Computed values

TiNi₄Rh [P6/mmm, No. 191] by r2SCAN meta-GGA → magnitude of C_Q(Ni) 4.01 MHz, highest zero-field quadrupole resonance frequency of the Ni nuclei 2.00 MHz, electric field gradient (EFG) V_zz at rhodium nuclei 8.13 ×10²¹ V/m², EFG asymmetry parameter η at the Rh site 0.00
Si-I, Cl_Si center, in the growth environment that most promotes this defect by r2SCAN with HSE06 band edges → ΔE_f(q = +3) with the Fermi energy at the VBM 3.79 eV, ΔE_f(q = +2) with the Fermi energy at the VBM 3.42 eV, ΔE_f(q = 0) with the Fermi energy at the VBM 4.40 eV, ΔE_f(q = -1) with the Fermi energy at the VBM 5.69 eV, ΔE_f(q = -2) with the Fermi energy at the VBM 7.05 eV, ΔE_f(q = -3) with the Fermi energy at the VBM 8.67 eV
HfAgGa [P6̄m2, No. 187] by r2SCAN meta-GGA → unscreened intraband plasma energy 4.45 eV, minimum unscreened plasma energy over polarizations 3.72 eV, position of the lowest plasmon resonance 13.66 eV, interband absorption onset energy 0.62 eV, fraction of incident sunlight absorbed by an opaque specimen 46 %, visible light transmission (VLT) through a 10 nm film 28 %
KGaSn2F8 [P-1] by r2SCAN shifted to the HSE06 gap → long-wavelength refractive index 1.61, high-frequency dielectric constant ε_∞ 2.58, n at 589 nm 1.63, birefringence Δn at long wavelengths 0.029, optical anisotropy Δn (589 nm) 0.034, reciprocal dispersive power 30
LiCo(SO4)F [P-1] by r2SCAN+U → Li a-axis RMS displacement at 298 K 0.110 Å, u_rms(Li) along b at 298 K 0.122 Å, u_rms of Li along c at 298 K 0.153 Å, Co a-axis RMS displacement at 298 K 0.085 Å, u_rms(Co) along b at 298 K 0.087 Å, u_rms of Co along c at 298 K 0.081 Å
CaLaSi₄ [I4̄m2, No. 119] by r2SCAN meta-GGA (remark: metallic, and in good metals electrons carry most of the heat) → electronic thermal conductivity κ_e at 300 K estimated using the Wiedemann-Franz law 26 W m-1 K-1, bulk modulus divided by modulus of rigidity 1.57, speed of sound (longitudinal) 6.00 km s⁻¹, transverse wave speed c_T 3.52 km s⁻¹, average sound speed v_avg 3.90 km s⁻¹, Debye temperature θ_D 419 K, κ_min 0.94 W m-1 K-1
LaNiC₂ [Amm2, No. 38] by r2SCAN meta-GGA → electric field gradient (EFG) V_zz at lanthanum nuclei -7.59 ×10²¹ V/m², EFG asymmetry parameter η at the La site 0.78, magnitude of C_Q(La) 37.8 MHz, highest zero-field quadrupole resonance frequency of the La nuclei 7.57 MHz, electric field gradient (EFG) V_zz at nickel nuclei 2.87 ×10²¹ V/m², EFG asymmetry parameter η at the Ni site 0.06
KAgTeBr₆ [P312, No. 149] by r2SCAN+rVV10 → effective mass of electrons 1.40 mₑ
VSn₂ [I4/mcm, No. 140] by r2SCAN with spin–orbit coupling → orbital magnetic moment of vanadium with spins along c -0.040 μ_B, vanadium orbital moment m_orb for S ∥ a -0.031 μ_B
AlSb(110) grown on AgAlTe₂(110), lattice match 3 by r2SCAN+rVV10 with dielectric-dependent hybrid r2SCAN band edges (remark: this method missed its lab check) → valence band lineup (AlSb measured from AgAlTe₂) 0.57 eV, conduction band lineup (AlSb measured from AgAlTe₂) -0.04 eV
YNb₂Pd₉ [I4/mmm, No. 139] by r2SCAN meta-GGA → number of electrons in occupied 4d states per Y atom 2.0, occupied Y 4d band center relative to the Fermi level -2.62 eV, number of electrons in occupied 4d states per Nb atom 4.0, occupied Nb 4d band center relative to the Fermi level -3.00 eV, number of electrons in occupied 4d states per Pd atom 9.2, occupied Pd 4d band center relative to the Fermi level -3.15 eV
tetragonal chalcocite (Cu₂S), Br_S center by r2SCAN with HSE06 band edges → N_unpaired (q = +1) 0.00, N_unpaired (q = 0) 1
2H-MoTe2 [P63/mmc] by rVV10 → frequency of the lowest Γ-point optical mode (negative values denote imaginary frequencies) 23.42 cm⁻¹
wurtzite AlN [P6₃mc, No. 186], nearest-neighbor Hf_Al–S_N pair by HSE06 hybrid DFT (remark: at or just beyond a band edge in HSE06) → (0/−) thermodynamic transition level above the valence band edge 5.63 eV, (0/−) thermodynamic transition level below the conduction band edge -0.03 eV
pyrite-type RhSe₂ [Pa3̄, No. 205] by r2SCAN+rVV10 → E_f -0.48 eV per atom
Sc15RhC8 [P3m1] by r2SCAN meta-GGA → average volume per atom 17.5 Å³/atom
Ga5P2AsSb2 [I-4m2] by DFT-LDA → E_f -0.22 eV per atom
NbVO₅ [P4/nmm, No. 129], (100) surface plane, film thickness 6.8 Å by PBEsol+U → surface ionization energy 7.58 eV
layered LiCoO2 [R-3m] by r2SCAN+U → number of electrons in occupied 3d states per Co atom 7.2, cobalt 3d band centre (filled states only, valence band top at zero) -2.05 eV, number of electrons in occupied 2p states per O atom 5.1, oxygen 2p band centre (filled states only, valence band top at zero) -3.37 eV
Cs3Na3Bi2 [P3m1] by r2SCAN with spin–orbit coupling → r2SCAN+SOC band gap 0.00 eV
Ba₅Mo₂O₁₀ [Cc, No. 9] by r2SCAN+U and PBEsol+U (remark: signs depend on the cell's orientation) → piezo coefficient d11 9.8 pC/N, piezo coefficient d12 2.5 pC/N, piezo coefficient d13 -7.6 pC/N, piezo coefficient d15 13.4 pC/N, piezo coefficient d24 11.6 pC/N, piezo coefficient d26 -12.9 pC/N
SrZn₅ [P6/mmm, No. 191], (101̄0) surface plane, a half-occupied layer of SrZn termination above Zn by r2SCAN meta-GGA → isotropic surface stress f (tensile positive) 1.0 N/m
NbFe2B2 [I4/mmm] by r2SCAN meta-GGA → product of resistivity and electron mean free path along the least favourable axis 21.7 ×10⁻¹⁶ Ω m²
Ca3Mn2Si4O14 [C2/c] by r2SCAN+U → mean net atomic charge of Ca from Bader analysis 1.66 e, mean net atomic charge of Mn from Bader analysis 1.85 e, mean net atomic charge of Si from Bader analysis 3.31 e, mean net atomic charge of O from Bader analysis -1.57 e
Fe₇Al₁₂ [P1̄, No. 2], (001) surface plane, a half-occupied layer of Al termination above Al and Fe and, on the other side, a half-occupied layer of Al termination above Al, Al and Fe by r2SCAN meta-GGA → average surface formation energy 1.86 J/m^2, mean tensile surface stress averaged over in-plane directions 1.2 N/m
Fddd TiGe2(111) on P-4m2 HgCdTe2(100) [zincblende (110)] by r2SCAN+rVV10 → closest atomic contact across the interface 2.54 Å, interface dipole potential step ΔV -0.16 eV
CeN [Fm-3m] by HSE06 hybrid DFT → total magnetic moment per atom 0.50 μB/atom
Ge [P43212], holes by r2SCAN with spin–orbit coupling (remark: The undoped crystal's own electrons and holes change the coefficient by 10 μV/K or more up to 10¹⁸ per cm³ at 600 K and up to 10¹⁹ at 900 K, and the second set's often at heavier doping and lower temperature too. Those values hang on the gap, and on giving electrons and holes the same relaxation time. r2SCAN usually makes a gap too narrow. HSE06 gives these bands a gap of 0.93 eV) → Seebeck coefficient α for a doping density of 1e+18/cm³ at 600 K 625 uV/K, Seebeck coefficient α for a doping density of 1e+19/cm³ at 600 K 439 uV/K, Seebeck coefficient α for a doping density of 1e+20/cm³ at 600 K 248 uV/K, Seebeck coefficient α for a doping density of 1e+21/cm³ at 600 K 96 uV/K
Cd2OSe [Pnma], at 300 K by r2SCAN meta-GGA → median mean free path of heat-carrying phonons 4.7 nm, median group velocity v_g of the heat carriers 1.5 km s⁻¹, median phonon scattering time for heat-carrying modes 3.4 ps
KMgAs [P4/nmm, No. 129], (100) surface plane by r2SCAN meta-GGA (remark: on (100), next to As, K and Mg) → r²SCAN barrier height E_b for dissociative chemisorption of gaseous H₂ 0.47 eV, r2SCAN activation energy for dissociation of adsorbed H₂ 0.55 eV, r²SCAN transition state energy for dissociative chemisorption of H₂ 0.47 eV, H₂ dissociated-state energy with the fragments next to each other (r2SCAN meta-GGA) -0.11 eV
InGaAl2N3Sb [Pm], on the lattice of InGaAl2N3As by HSE06 hybrid DFT → DOS near E_F (about ±0.2 eV) 0.148 states/eV per atom
PrCuSb2 [P4/nmm] by r2SCAN meta-GGA → ρ_calc 7.60 g/cm^3